First-principles data

## a-Nb₀.₇Ti₀.₃O₂.₃₅ gate dielectric on 4H-SiC
dielectric-dependent PBE0 results
remark: a learned potential made the glass
theoretical insulator gap: 5.31 eV

## a-Ge₀.₆Sc₀.₄O₁.₈ gate dielectric on GaN
dielectric-dependent PBE0 results
remark: a learned potential made the glass
theoretical insulator gap: 6.108 eV